Calculated properties

[r2SCAN] HfZrTiNi2Pd2As4 (Pm): volume = 16.4 Å³/atom
[r2SCAN] MgAg9Zn2 (P4/mmm): nearest neighbours (Ag–Ag) = 2.85 Å, nearest neighbours (Ag–Zn) = 2.85 Å, nearest neighbours (Mg–Ag) = 2.88 Å
[HSEsol] antiferroelectric KCN: volume = 22.1 Å³/atom
[r2SCAN+rVV10 shifted to the HSE06 gap] rhombohedral MgTe (R-3m, No. 166): refractive index at 589 nm (across c) = 2.32, refractive index at 589 nm (along c) = 2.28
[r2SCAN] monoclinic SnCoLa4 (C2/m, No. 12): electrons per atom (filled shells, La 5d) = 2.3, band centre from the Fermi level (filled shells, La 5d) = -1.55 eV, electrons per atom (filled shells, La 4f) = 0.2, band centre from the Fermi level (filled shells, La 4f) = -1.31 eV, electrons per atom (filled shells, Co 3d) = 7.9, band centre from the Fermi level (filled shells, Co 3d) = -1.96 eV
[r2SCAN with spin–orbit coupling] cubic AlIrCoNb (F-43m, No. 216): orbital moments (spins along a, Nb) = -0.004 μB, orbital moments (spins along a, Co) = 0.026 μB, orbital moments (spins along a, Ir) = 0.007 μB
[r2SCAN] monoclinic Zn2CdS3 (Cc, No. 9) (remark: signs depend on the cell's orientation): second-harmonic coefficient (d33) = 13.2 pm/V, second-harmonic coefficient (d11) = -9.97 pm/V, second-harmonic coefficient (d12) = 9.78 pm/V, second-harmonic coefficient (d32) = -6.98 pm/V, second-harmonic coefficient (d31) = -6.88 pm/V, second-harmonic coefficient (d13) = 0.23 pm/V
[r2SCAN+U+rVV10] hexagonal CrCs2Cl6 (P6_3mc, No. 186): electron density of states mass = 4.2 m_e, effective density of conduction states at 300 K = 2.2e+20 per cm³, distance to the next conduction band of its spin = 0.00 eV, distance to the conduction bottom of the other spin = 1.94 eV, hole mass = 4.9 m_e, hole density of states mass = 6.1 m_e
[r2SCAN+U+rVV10] CsFeSbCl6 (C2): nearest neighbours (Fe–Cl) = 2.48 Å, nearest neighbours (Sb–Cl) = 2.62 Å, nearest neighbours (Cs–Cl) = 3.43 Å
[r2SCAN shifted to the HSE06 gap] orthorhombic Pd2TlF5 (Imma, No. 74): refractive index at long wavelengths = 1.88, electronic permittivity = 3.54, refractive index at 589 nm = 1.96, birefringence at long wavelengths = 0.081, birefringence at 589 nm = 0.090, onset of direct absorption at 1 per μm = 2.68 eV
[PBEsol] orthorhombic Ru3Pt3Hf2 (Pmmm, No. 47), in the Hf2Pt3Ni3 lattice: density of states within about 0.2 eV of the Fermi level = 0.802 states/eV per atom
[PBEsol] BaSr3Zn2 (P4mm), +2% uniaxial strain along [001], other dimensions held: lowest optical phonon at the zone centre (negative if imaginary) = 30.38 cm⁻¹